Task: estimate the r2SCAN result for LiGd2RhO6 in P21/c.
Answer: energy above the ground-state hull 5 meV per atom, cohesion energy 5.72 eV atom⁻¹, DOS at the Fermi level 0.19 per eV per atom, band value of the electronic specific heat coefficient 4.5 mJ/(mol K²) and ρ 7.56 g cm⁻³